DFT results

r2SCAN gives Mn2W in P63/mmc, No. 194 a volume of the unit cell of 157.9 Å³ and a number of atoms in the cell of 12. HSE06 predicts that BNaO2 in P21/c, No. 14 has a unit cell volume of 210.4 Å³, a number of atoms in the cell of 16 and a volume per atom of 13.15 Å³. r2SCAN gives Al3BaLiN4 in P42/m, No. 84 a volume of the unit cell (Z = 4) of 434.5 Å³ and a volume per atom of 12.07 Å³. r²SCAN+rVV10 predicts that PdS6V2 in C2/m, No. 12 has a volume of the unit cell (18 atoms) of 316.1 Å³ and a volume per atom of 17.56 Å³.